RhPdGa2 in P4/mmm, #123
functional: DFT-r2SCAN
energy above hull: 64 meV/atom
cohesive energy: 4.43 eV/atom
states at Fermi level: 0.37 per eV per atom
unenhanced Sommerfeld coefficient: 3.52 mJ/(mol K²)
density: 10.28 g/cm³

La4Rh2Ag5 in P2/m, #10
functional: DFT-r2SCAN
energy above hull: 48 meV/atom
cohesive energy: 4.15 eV/atom
states at Fermi level: 0.47 per eV per atom
unenhanced Sommerfeld coefficient: 12.3 mJ/(mol K²)
density: 8.01 g/cm³

Pd8P2Te in C2/m, #12
functional: DFT-r2SCAN
energy above hull: 51 meV/atom
cohesive energy: 4.22 eV/atom
states at Fermi level: 0.37 per eV per atom
unenhanced Sommerfeld coefficient: 9.7 mJ/(mol K²)
density: 10.14 g/cm³
formation energy with spin-orbit coupling: -0.408 eV/atom

HfZrSi2 in Amm2
functional: DFT-r2SCAN
energy above hull: 3 meV/atom
cohesive energy: 6.26 eV/atom
states at Fermi level: 0.23 per eV per atom
unenhanced Sommerfeld coefficient: 2.16 mJ/(mol K²)
density: 7.85 g/cm³
formation energy with spin-orbit coupling: -0.917 eV/atom

Sc2Mg2IrIn6 in P4/mmm, #123
functional: DFT-r2SCAN
energy above hull: 18 meV/atom
cohesive energy: 3.41 eV/atom
states at Fermi level: 0.33 per eV per atom
unenhanced Sommerfeld coefficient: 8.6 mJ/(mol K²)
density: 7.08 g/cm³
formation energy with spin-orbit coupling: -0.409 eV/atom

ordered PdTe0.5Se1.5 in C2/m, #12
functional: r2SCAN+rVV10
energy above hull: 8 meV/atom
cohesive energy: 3.57 eV/atom
states at Fermi level: 0.40 per eV per atom
unenhanced Sommerfeld coefficient: 2.82 mJ/(mol K²)
density: 7.61 g/cm³
formation energy with spin-orbit coupling: -0.321 eV/atom

CrNi5 in P-62m, #189
functional: DFT-r2SCAN
energy above hull: 63 meV/atom
cohesive energy: 4.40 eV/atom
states at Fermi level: 0.86 per eV per atom
unenhanced Sommerfeld coefficient: 12.24 mJ/(mol K²)
density: 8.77 g/cm³

Mg3Ag2Ga4Al2 in P-3m1
functional: DFT-r2SCAN
energy above hull: 56 meV/atom
cohesive energy: 2.76 eV/atom
states at Fermi level: 0.21 per eV per atom
unenhanced Sommerfeld coefficient: 5.4 mJ/(mol K²)
density: 5.00 g/cm³

SrCu3Si2 in C2/m, #12
functional: DFT-r2SCAN
energy above hull: 54 meV/atom
cohesive energy: 4.08 eV/atom
states at Fermi level: 0.40 per eV per atom
unenhanced Sommerfeld coefficient: 5.70 mJ/(mol K²)
density: 5.55 g/cm³

Ca8CuZn2 in C2/m, #12
functional: DFT-r2SCAN
energy above hull: 53 meV/atom
cohesive energy: 2.20 eV/atom
states at Fermi level: 0.80 per eV per atom
unenhanced Sommerfeld coefficient: 20.7 mJ/(mol K²)
density: 2.47 g/cm³

Sr2Ag3Ga in Pmm2, #25
functional: DFT-r2SCAN
energy above hull: 49 meV/atom
cohesive energy: 2.82 eV/atom
states at Fermi level: 0.70 per eV per atom
unenhanced Sommerfeld coefficient: 9.90 mJ/(mol K²)
density: 6.00 g/cm³

Zr2Ta4C3As3 in C2/c, #15
functional: DFT-r2SCAN
energy above hull: 38 meV/atom
cohesive energy: 7.08 eV/atom
states at Fermi level: 0.22 per eV per atom
unenhanced Sommerfeld coefficient: 6.4 mJ/(mol K²)
density: 10.89 g/cm³
formation energy with spin-orbit coupling: -0.857 eV/atom

TlEu2Br6 in P-31m, #162
functional: r2SCAN+rVV10
energy above hull: 16 meV/atom
cohesive energy: 3.64 eV/atom
states at Fermi level: 0.96 per eV per atom
unenhanced Sommerfeld coefficient: 20.34 mJ/(mol K²)
density: 4.88 g/cm³
formation energy with spin-orbit coupling: -1.856 eV/atom

Zr2Mn2In in Cmmm, #65
functional: DFT-r2SCAN
energy above hull: 129 meV/atom
cohesive energy: 4.19 eV/atom
states at Fermi level: 0.83 per eV per atom
unenhanced Sommerfeld coefficient: 9.80 mJ/(mol K²)
density: 6.87 g/cm³

Zr3IrAu2Zn3 in P-62m, #189
functional: DFT-r2SCAN
energy above hull: 78 meV/atom
cohesive energy: 4.49 eV/atom
states at Fermi level: 0.51 per eV per atom
unenhanced Sommerfeld coefficient: 10.80 mJ/(mol K²)
density: 11.1 g/cm³
formation energy with spin-orbit coupling: -0.571 eV/atom

FeRu6Al5 in Cmmm, #65
functional: DFT-r2SCAN
energy above hull: 4 meV/atom
cohesive energy: 5.64 eV/atom
states at Fermi level: 0.65 per eV per atom
unenhanced Sommerfeld coefficient: 18.5 mJ/(mol K²)
density: 8.38 g/cm³

MnFePt6 in P4/mmm, #123
functional: DFT-r2SCAN
energy above hull: 0.0 meV/atom
cohesive energy: 5.66 eV/atom
states at Fermi level: 0.62 per eV per atom
unenhanced Sommerfeld coefficient: 11.68 mJ/(mol K²)
density: 17.93 g/cm³
formation energy with spin-orbit coupling: -0.390 eV/atom

TcBe8Al3 in P3m1
functional: DFT-r2SCAN
energy above hull: 0.0 meV/atom
cohesive energy: 4.15 eV/atom
states at Fermi level: 0.21 per eV per atom
unenhanced Sommerfeld coefficient: 5.9 mJ/(mol K²)
density: 3.49 g/cm³

La2Fe2Si2N in C2/m
functional: DFT-r2SCAN
energy above hull: 73 meV/atom
cohesive energy: 5.23 eV/atom
states at Fermi level: 0.38 per eV per atom
unenhanced Sommerfeld coefficient: 6.23 mJ/(mol K²)
density: 6.00 g/cm³

MnPt2Zn in Pmmm, #47
functional: DFT-r2SCAN
energy above hull: 0.0 meV/atom
cohesive energy: 4.71 eV/atom
states at Fermi level: 0.24 per eV per atom
unenhanced Sommerfeld coefficient: 2.28 mJ/(mol K²)
density: 14.67 g/cm³
formation energy with spin-orbit coupling: -0.670 eV/atom

V4Ru3Ir in Pmmm, #47
functional: DFT-r2SCAN
energy above hull: 76 meV/atom
cohesive energy: 5.92 eV/atom
states at Fermi level: 1.08 per eV per atom
unenhanced Sommerfeld coefficient: 20.40 mJ/(mol K²)
density: 10.66 g/cm³
formation energy with spin-orbit coupling: -0.328 eV/atom

Sr4MgAu in P2_1/m, #11
functional: DFT-r2SCAN
energy above hull: 67 meV/atom
cohesive energy: 2.31 eV/atom
states at Fermi level: 0.84 per eV per atom
unenhanced Sommerfeld coefficient: 11.82 mJ/(mol K²)
density: 3.90 g/cm³
formation energy with spin-orbit coupling: -0.263 eV/atom

Ba5AuZn4 in P4/mmm, #123
functional: DFT-r2SCAN
energy above hull: 38 meV/atom
cohesive energy: 2.23 eV/atom
states at Fermi level: 0.87 per eV per atom
unenhanced Sommerfeld coefficient: 20.5 mJ/(mol K²)
density: 5.67 g/cm³
formation energy with spin-orbit coupling: -0.274 eV/atom

BiRhTe in P21/c
functional: DFT-r2SCAN
energy above hull: 6 meV/atom
cohesive energy: 3.74 eV/atom
states at Fermi level: 0.23 per eV per atom
unenhanced Sommerfeld coefficient: 1.62 mJ/(mol K²)
density: 9.93 g/cm³
formation energy with spin-orbit coupling: -0.378 eV/atom
observed: BiRhTe (pyrite type): density = 10.61 g/cm³ (298 K, X-ray density)